Calculated properties

rhombohedral Cs$_2$TeN$_2$ (R$\bar{3}$m) by BEEF-vdW → cell volume V (hexagonal axes) 583.8 Å³, number of atoms in the cell 15
La5YAu4Hg2 (I4mm) by HSE06 → conventional cell volume (24 atoms) 656.7 Å³
B3 TiC by r2SCAN → conventional cell volume 105.0 Å³, number of formula units Z 4, volume per atom 13.13 Å³
Rb2Mo2O7 (Ama2) by r2SCAN → cell volume 1576 Å³, number of atoms in the cell 88
SrBNCl2 (P-3m1) by r2SCAN+rVV10 → unit-cell volume (Z = 8) 843.6 Å³
Hg4MnSe4Te (I-4) by PET-OMat-S (machine-learned potential) → volume of the unit cell (20 atoms) 613.0 Å³, volume per atom 30.65 Å³
BaMn2Ge2 (I4/mmm) by r2SCAN → conventional cell volume 219.4 Å³, number of atoms in the cell 10
trigonal CaLaPt$_2$Zn$_2$ (P$\bar{3}$m1) by PBEsol → conventional cell volume 124.2 Å³, number of formula units Z 1
rhombohedral AgBiP$_2$Se$_6$ (R3) by HSE06 → unit cell volume (hexagonal axes) 867.3 Å³, number of atoms in the cell 30, volume per atom 28.91 Å³
YAuP2 (I-4m2) by HSE06 → conventional cell volume (Z = 2) 158.7 Å³
Sc2InGaAl2N6 (C2) by PBEsol → unit cell volume 246.1 Å³, number of formula units Z 2, volume per atom 10.25 Å³
InGa3Al2N6 (Cm) by PBEsol → cell volume V 280.1 Å³, number of atoms in the cell 24, volume per atom 11.67 Å³
AgBiFe2O6(O2) (P1) by r2SCAN → unit cell volume 152.3 Å³, number of atoms in the cell 12
orthorhombic Ba$_3$FeWN$_5$ (Pnma) by r2SCAN → volume of the conventional unit cell 828.8 Å³, number of formula units Z 4
TlAgHfSe2S (P21/m) by r2SCAN+rVV10 → conventional cell volume 288.4 Å³, number of atoms in the cell 12
tetragonal SrAuSn$_3$ (I4mm) by r2SCAN → unit cell volume (Z = 2) 278.0 Å³, volume per atom 27.80 Å³
Sc2O2S (P-3m1) by WC → volume of the unit cell (Z = 1) 66.51 Å³
Cu2HfTe3 (C2/m) by r2SCAN → unit cell volume 613.4 Å³, number of formula units Z 4, volume per atom 25.56 Å³
hexagonal Fe$_3$Al$_2$Ge (P6$_3$/mmc) by r2SCAN → conventional cell volume (Z = 2) 157.0 Å³
V6MnAl (Amm2) by r2SCAN → volume of the conventional unit cell (16 atoms) 211.4 Å³
NbWTi2Si4 (#25) by PET-MAD-S 1.6 (machine-learned potential) → unit-cell volume 120.6 Å³, number of formula units Z 1, volume per atom 15.08 Å³
monoclinic Al$_5$In$_3$P$_2$As$_2$Sb$_4$ (Cm) by PET-OMAD-S (machine-learned potential) → cell volume 861.5 Å³, number of formula units Z 2
GaP (P-6m2) by MS-B86bl → cell volume 34.72 Å³, number of atoms in the cell 2
Cs (Im-3m) by PBE → unit cell volume 167.9 Å³, number of atoms in the cell 2, volume per atom 83.93 Å³